First-principles data

We ran DFT (r2SCAN) on the 119Sn Mössbauer spectrum of orthorhombic Au4Si2Sn2Y3 [Immm] and found that its isomer shift at Sn nuclei (CaSnO3 or SnO2 standard) is 1.68 mm/s, its nuclear quadrupole splitting of Sn is -0.82 mm/s, its EFG Vzz (Sn) is 9.30 ×10²¹ V/m² and its EFG asymmetry (Sn) is 0.61.
When the 119Sn Mössbauer spectrum of simple hexagonal Sn is calculated with DFT (r2SCAN), the isomer shift at Sn nuclei (CaSnO3 or SnO2 standard) is 2.56 mm/s, the nuclear quadrupole splitting of Sn is 0.69 mm/s, the EFG Vzz (Sn) is -8.27 ×10²¹ V/m² and the EFG asymmetry (Sn) is 0.00.